Computed values

LuNi2B2 in C2/c
functional: r2SCAN
2p orbital population per B atom (occupied states): 2.7
occupied B 2p band center relative to the Fermi level: -4.37 eV

SrCuSF in P4/nmm, (101) surface, ending in Sr over CuF
functional: r2SCAN
specific surface energy: 0.73 J/m^2

Sr3Ce4O9 in C2/m, #12
functional: r2SCAN
calculated bandgap energy: 0.00 eV

MgPd2Ag in C2/m
functional: PBEsol
N(E) within ~0.4 eV of E_F: 0.361 states/eV per atom

Ag2HgSiSeS3(110) surface in Cm, #8
functional: r2SCAN
specific surface energy: 0.30 J/m^2

La2Pt4InGa3 in P-4m2
functional: r2SCAN
width of the photon-energy range with hyperbolic dispersion: 0.00 eV
avg. Im ε_inter for λ from 800 to 2500 nm: 39

NiIr2Se4 in C2/m
functional: LDA
N(E) within ~0.2 eV of E_F: 0.751 states/eV per atom

Ba2PtAu in Amm2, #38
functional: HSE12s
lowest optical-branch frequency at the BZ center (negative for an imaginary mode): 48.30 1/cm

Sc3CoIn3Ge2 in P-62m, (10-10) surface, 12.1 Å film
functional: SevenNet-0 (machine-learned potential)
specific surface energy: 0.75 J/m^2

Zn2CdHgSe4 in I-42m
functional: PBEsol
reciprocal of the direction-averaged inverse hole effective mass: 0.095 m_0
VRH shear modulus G: 20.46 GPa
VRH Young's modulus: 54.97 GPa
C11: 73.59 GPa
C12: 49.39 GPa

film of SiO2(10-10) [P3_221] on WS2(0001) [P6_3/mmc]
functional: r²SCAN+rVV10
closest atomic contact across the interface: 2.45 Å

Sr2CuSi2O7 in P-42_1m, #113
functional: r2SCAN
root-mean-square displacement of oxygen along the c axis at 298 K: 0.097 Å
O RMS displacement ⊥ c at 298 K: 0.137 Å

InAlO3 in P6_3/mmc, #194
functional: r2SCAN
indium electric field gradient (V_zz): 6.77 ×10²¹ V/m²
asymmetry parameter of the electric field gradient at In: 0.00
In quadrupolar coupling magnitude: 126 MHz
maximum indium nuclear quadrupole resonance (NQR) frequency: 21.1 MHz
aluminum electric field gradient (V_zz): -1.92 ×10²¹ V/m²
asymmetry parameter of the electric field gradient at Al: 0.00

Rb2Y2HfSe6 in C2/m, #12
functional: r²SCAN+rVV10
splitting of the top two valence bands: 0.00 eV

CaMgGe in P4/nmm, #129
functional: r2SCAN
ratio of bulk modulus to shear modulus: 1.28
longitudinal speed of sound: 5.64 km s⁻¹
transverse elastic wave velocity v_t: 3.49 km s⁻¹
average acoustic velocity: 3.85 km s⁻¹
Debye temperature: 399 K
glass limit of κ_lat: 0.85 W/m·K

Zr3Pd12In in P4/mmm
functional: r2SCAN
optical reflectivity R at 450 nm: 66 %
optical reflectivity R at 550 nm: 64 %
optical reflectivity R at 633 nm: 61 %
optical reflectivity R at 650 nm: 60 %